First-principles data

InHf2C MAX phase by SevenNet-0 (machine-learned potential) => cell volume (8 atoms) 143.1 Å³, volume per atom 17.89 Å³